Q: What does r2SCAN+U give for Cu3V2F12·12H2O [P-1]?
A: The elastic constant (C24) is -1.8 GPa, the elastic constant (C25) is -1.2 GPa, the elastic constant (C26) is -4.1 GPa, the elastic constant (C34) is 4.7 GPa, the elastic constant (C35) is 7.4 GPa and the elastic constant (C36) is -5.3 GPa.

Q: What does r2SCAN+U+rVV10 shifted to the HSE06 gap give for Cl2 Cs2 I2 Mn1 [C2/m]?
A: The refractive index at 589 nm (at 3° from a) is 1.82, the refractive index at 589 nm (nearly perpendicular to the ab plane) is 1.86 and the refractive index at 589 nm (along b) is 1.88.

Task: estimate the r2SCAN with HSE06 band edges result for interstitial H in Mg2TaN3 [C2/m] (in the growth that favours it most).
Answer: formation energy with Fermi level at valence band top (charge +1) -0.19 eV and formation energy with Fermi level at valence band top (charge 0) 1.94 eV

Q: What does r2SCAN with HSE06 band edges give for Mo vacancy in Sr2MgMoO6 [I4/m] (remark: further charges may be stable)?
A: The transition level above valence band (+4/+3) is 0.55 eV, the transition level below conduction band (+4/+3) is 2.99 eV, the transition level above valence band (+3/+2) is 1.05 eV, the transition level below conduction band (+3/+2) is 2.49 eV, the transition level above valence band (+2/-2) is 2.07 eV and the transition level below conduction band (+2/-2) is 1.47 eV.